Calculated properties

monolayer indium monoselenide in contact with bismuth(0001) was studied in r²SCAN+rVV10, where its unrelaxed work of separation equals 0.249 J/m², its spacing equals 3.30 Å, its work function of the contact equals 4.13 eV and its change of vacuum level on adding the sheet equals 0.201 eV. Within DFT (r2SCAN), CuGe13Si17P (Pm) is found to have a calculated band gap of 0.00 eV. Within HSE06+BSE, BAsH5Br (No. 36) is found to have a binding energy of the lowest direct exciton of 1.485 eV, an energy of the lowest bright exciton of 4.573 eV, an onset of strong absorption (10 per μm) of 4.499 eV, a reflectance at 589 nm of 9.270 % and a refractive index at 589 nm of 1.875. NbSbSe4 (No. 10) was studied in r²SCAN+rVV10, where its energy above competing phases equals 46 meV/atom.